the cesium potassium silver chloride Cs₃K₂AgCl₆ (space group C2/m, #12) was studied in HSE, where its calculated electronic band gap equals 4.77 eV. the yttrium magnesium germanide YMgGe (space group Pnma, #62) was studied in r²SCAN, where its elastic tensor component C44 equals 53.0 GPa, its elastic tensor component C55 equals 48.6 GPa and its elastic tensor component C66 equals 71.9 GPa. the barium ruthenium fluoride BaRuF₆ (space group P1̄, #2) was studied in r²SCAN, where its heat of formation equals -2.92 eV per atom. Cd on Ga's site next to interstitial F in wurtzite GaN (space group P63mc) was studied in HSE (remark: Cd_Ga–F_i(+1) can rearrange into a lower defect; Cd_Ga–F_i can rearrange into a lower defect; F_i can rearrange into a lower defect), where its binding energy for p-type limit, E_F = E_v (positive means attraction) equals 0.30 eV.